Calculated properties

Task: estimate the DFT-r2SCAN result for A-site-ordered perovskite LuCu3Fe4O12.
Answer: average on-site plus induced spin moment μs per Fe 4.62 Bohr magnetons

Task: estimate the DFT-r2SCAN result for Ni2PaRuO8 in Cmmm.
Answer: average on-site plus induced spin moment μs per Ni 1.84 Bohr magnetons and average on-site plus induced spin moment μs per Ru 0.70 Bohr magnetons

Q: What does r2SCAN+U give for RbFe(HPO3)2 in P63mc?
A: The average on-site plus induced spin moment μs per Fe is 5 Bohr magnetons.

Q: What does DFT-r2SCAN give for spinel CdCr2Se4 in Fd-3m?
A: The average on-site plus induced spin moment μs per Cr is 3 Bohr magnetons.

Q: What does r2SCAN+rVV10 give for FeIn2Te3Se in P1?
A: The average on-site plus induced spin moment μs per Fe is 4 Bohr magnetons.

Q: What does r2SCAN+U give for Tl2FeVF6 in I4/mmm?
A: The average on-site plus induced spin moment μs per Fe is 4 Bohr magnetons and the average on-site plus induced spin moment μs per V is 3 Bohr magnetons.

Q: What does r2SCAN+U give for MnTe6O13 in R-3?
A: The average on-site plus induced spin moment μs per Mn is 5 Bohr magnetons.

Task: estimate the DFT-r2SCAN result for VCrAlC in P-3m1 (remark: With all its spins parallel, the crystal lies 120 meV per spin above this order in r2SCAN, which is far more than in the model. So its spins don't follow the model, and none of these values can be relied on).
Answer: average on-site plus induced spin moment μs per V 0.33 Bohr magnetons and average on-site plus induced spin moment μs per Cr 1.39 Bohr magnetons

Q: What does DFT-r2SCAN give for orthorhombic La2CoO4 in Cmce?
A: The average on-site plus induced spin moment μs per Co is 2.83 Bohr magnetons.

Q: What does DFT-r2SCAN give for Na2Cr2SnS6 in C2/m?
A: The average on-site plus induced spin moment μs per Cr is 3 Bohr magnetons.

Task: estimate the r2SCAN+U result for K3Co2PaO6 in C2/m.
Answer: average on-site plus induced spin moment μs per Co 3 Bohr magnetons

Task: estimate the r2SCAN+U result for Mn3TiO8 in P63mc.
Answer: average on-site plus induced spin moment μs per Mn 3 Bohr magnetons

Q: What does r2SCAN+U give for Ca2InMoO6 in C2/m?
A: The average on-site plus induced spin moment μs per Mo is 1 Bohr magnetons.

Task: estimate the r2SCAN+U+rVV10 result for MoO(PO4) in P4/n.
Answer: average on-site plus induced spin moment μs per Mo 1 Bohr magnetons

Q: What does DFT-r2SCAN give for La2Mn2C3 in C2/m (remark: With all its spins parallel, the crystal lies 69 meV per spin above this order in r2SCAN, which is far more than in the model. So its spins don't follow the model, and none of these values can be relied on)?
A: The average on-site plus induced spin moment μs per Mn is 1.65 Bohr magnetons.

Task: estimate the r2SCAN+U result for Ca4FeO5 in C2/m.
Answer: average on-site plus induced spin moment μs per Fe 4 Bohr magnetons